Computed values

compound & space group & system & theory & remark & result & experiment \\
\hline
NaRa$_{2}$O$_{6}$Cl & Fm-3m & - & DFT-PBEsol & doubtful & directionally averaged hole effective mass (harmonic mean) 3.039 m0 & - \\
Cr$_{2}$InB$_{2}$ & Cmmm & uniaxially strained by +1.5% along [010] & DFT-PBEsol & - & lowest optical-branch frequency at the BZ center (negative for an imaginary mode) 108.2 cm⁻¹ & - \\
Zn$_{3}$MnFe$_{8}$O$_{16}$ & P-4m2 & - & r2SCAN+U & - & highest lattice vibrational frequency 657 cm⁻¹; average phonon frequency ⟨ω⟩ 349 cm⁻¹; Debye temp. (from avg. phonon frequency) 670 K; widest gap in the phonon density of states 0 cm⁻¹; vibrational energy at 0 K 65.0 meV atom⁻¹; mass-specific isochoric heat capacity at 298 K 0.569 J g⁻¹ K⁻¹ & - \\
NaScVBr6 & P-31c & - & r2SCAN+U+rVV10 & - & electron DOS effective mass 14 m0; effective conduction band density of states (300 K) 1.3e+21 cm^-3; separation between the lowest conduction band and the next one of the same spin 0.00 eV; absolute energy difference between the majority- and minority-spin conduction band edges 0.02 eV; m$_{h}$ 8.8 m0; valence-band density-of-states effective mass 11 m0 & - \\
NbWTe4 & Cm & - & r2SCAN+rVV10 & - & ε$_{2}$^inter(0.5 eV) 18; ε$_{2}$^inter(0.75 eV) 17; ε$_{2}$^inter(1 eV) 18; ε$_{2}$^inter(1.25 eV) 13; ε$_{2}$^inter(1.5 eV) 11; ε$_{2}$^inter(2 eV) 9.3 & - \\
YSc(AsO$_{4}$)$_{2}$ & I-4m2 & evaluated at temperature T = 300 K & DFT (r2SCAN) & - & 3rd-order/2nd-order force ratio in percent for thermal displacements with classical statistics 14; four-phonon share of heat-carrying phonon scattering in per cent 7; tunnelling contribution as a percentage of thermal conductivity 6 & - \\
InAl$_{2}$As$_{3}$ & I-4m2 & fixed InAl$_{2}$P$_{3}$ cell & DFT (r2SCAN) & - & lowest optical-branch frequency at the BZ center (negative for an imaginary mode) 53.61 cm⁻¹ & - \\
ThS$_{2}$Cl$_{2}$ & C2/m & - & r2SCAN+rVV10 & - & E above hull 55 meV atom⁻¹; cohesive energy per atom 4.98 eV atom⁻¹; theoretical density 4.35 g/cm^3; energy of formation including the spin-orbit interaction -1.951 eV atom⁻¹ & - \\
Sr$_{2}$Pt$_{3}$Sn & R-3m & - & DFT (r2SCAN) & - & single-crystal elastic constant C11 167 GPa; single-crystal elastic constant C12 60.5 GPa; single-crystal elastic constant C13 77.7 GPa; single-crystal elastic constant C33 185 GPa; single-crystal elastic constant C44 27.5 GPa; single-crystal elastic constant C14 2.8 GPa & - \\
C8H8N18O8 & P-1 & - & HSE06+D3 & - & computed E$_{g}$ (direct) 2.967 eV; directionally averaged hole effective mass (harmonic mean) 5.327 m0 & - \\
chalcopyrite silver gallium disulfide & I-42d & Si$_{\mathrm{Ga}}$ & DD-RSH-CAM & - & (+1/0) level relative to the valence band maximum 2.76 eV; (+1/0) level's depth below the conduction band minimum 0.03 eV & - \\
VCoIr & P6$_{3}$/mmc & - & DFT (r2SCAN) & metallic, and in good metals electrons carry most of the heat & ratio of bulk to shear moduli (K/G) 1.81; compressional wave velocity 5.85 km/s; v$_{t}$ 3.30 km/s; mean sound velocity v$_{m}$ 3.67 km/s; Debye temperature θ$_{D}$ 471 K; minimum lattice contribution to the thermal conductivity 1.3 W/(m·K) & - \\
Ra$_{3}$Sc$_{2}$S$_{6}$ & I4/mmm & - & r2SCAN+rVV10 & - & electron band mass 1.00 m0 & - \\
RuRh$_{8}$ & I4/mmm & - & DFT (r2SCAN) & - & E$_{form}$ 0.00 eV atom⁻¹ & - \\
rhombohedral elemental antimony & - & - & OFR2 & - & a 4.318 Å; lattice parameter c 11.189 Å & a = 4.301, c = 11.232 Å (A7, 78 K) \\
pyrochlore yttrium dititanate & - & - & DFT (r2SCAN) & - & net magnetic moment μ 0.00 μB/atom & - \\